First-principles data

## ScRh2Ga9 (I4/m)
r2SCAN results
magnetic moment per formula unit: 0.00 μB

## CrLi5O8Si2 (C2)
r2SCAN results
remark: another spin order may be lower
magnetic moment per formula unit: 3.01 μB

## kieserite-type FeH2O5S
PBEsol results
remark: not the ground state
magnetic moment per formula unit: 4.00 μB

## MgHfS2 (magnesium hafnium sulfide) (P6_3/mmc)
r2SCAN+rVV10 results
magnetic moment per formula unit: 0.00 μB

## MoCo2 intermetallic (Immm)
PBEsol results
remark: another spin order may be lower
magnetic moment per formula unit: 0.94 μB

## KAlS2 (potassium aluminum sulfide) (Pna2_1)
HSEsol results
magnetic moment per formula unit: 0.00 μB

## Gd3Bi2O8 (gadolinium bismuth oxide) (Cm)
r2SCAN results
magnetic moment per formula unit: 0.00 μB

## NiAuPd3Ag (P-6m2)
HSE06 results
remark: another spin order may be lower
magnetic moment per formula unit: 1.06 μB

## VAu2 intermetallic (Cmcm)
BEEF-vdW results
magnetic moment per formula unit: 0.00 μB

## AgNiF3 (silver nickel fluoride) (Cmcm)
r2SCAN+U results
magnetic moment per formula unit: 0.00 μB

## YbZn2Al2 (I4/mmm)
r2SCAN results
magnetic moment per formula unit: 0.00 μB

## CuAu-I-type platinum manganese
revPBE results
remark: in its own antiferromagnetic order
magnetic moment per formula unit: 0.00 μB

## CoSbSe (Pmn21)
r2SCAN+rVV10 results
magnetic moment per formula unit: 0.00 μB

## Hf2VTiN4 (hafnium vanadium titanium nitride) (Pmm2)
optB86b-vdW results
remark: another spin order may be lower
magnetic moment per formula unit: 0.78 μB

## AgGdS2 (silver gadolinium sulfide) (R-3m)
PBE results
magnetic moment per formula unit: 0.00 μB

## AgCuCdSiTe4 (I-4)
r2SCAN+rVV10 results
magnetic moment per formula unit: 0.00 μB

## Sr2TeS (R-3m)
r2SCAN results
magnetic moment per formula unit: 0.00 μB

## CdGeRb2Te6Zn2 (P2_12_12_1)
r2SCAN results
magnetic moment per formula unit: 0.00 μB

## AgFeIn4O8 (silver iron indium oxide) (F-43m)
r2SCAN+U results
magnetic moment per formula unit: 0.00 μB

## RuRhSb2 (ruthenium rhodium antimonide) (P2_1/c)
r2SCAN results
magnetic moment per formula unit: 0.00 μB

## MnCoNi3Pt4 (Cm)
r2SCAN results
magnetic moment per formula unit: 9.50 μB

## Ti3Fe9Si4 (titanium iron silicide) (I4/mmm)
r2SCAN results
magnetic moment per formula unit: 4.0 μB

## double perovskite barium gadolinium tantalate (I4/m)
PBE+U results
magnetic moment per formula unit: 7.0 μB

## Th2Bi intermetallic (P4/nmm)
r2SCAN results
magnetic moment per formula unit: 0.00 μB

## CrSn2F6 (chromium tin fluoride) (C2/c)
r2SCAN+U+rVV10 results
magnetic moment per formula unit: 4.00 μB

## InO6SbSn (P312)
HSE06 results
magnetic moment per formula unit: 0.00 μB

## CaTaNi10 intermetallic (Pmmm)
r2SCAN results
magnetic moment per formula unit: 3.61 μB

## La2ZnIrO6 (lanthanum zinc iridium oxide) (R-3)
r2SCAN results
magnetic moment per formula unit: 1.0 μB

## Ba2CoPtO6 (barium cobalt platinum oxide) (P-3m1)
r2SCAN results
remark: the magnetic order is undecided
magnetic moment per formula unit: 1.0 μB

## Bi2FeAlO6 (bismuth iron aluminum oxide) (R3)
HSE06 results
remark: not the ground state
magnetic moment per formula unit: 5.0 μB

## LiScSi (F-43m)
r2SCAN+rVV10 results
magnetic moment per formula unit: 0.00 μB

## MgRh4CoGa2 intermetallic (P4/mmm)
LDA (VWN) results
remark: another spin order may be lower
magnetic moment per formula unit: 3.00 μB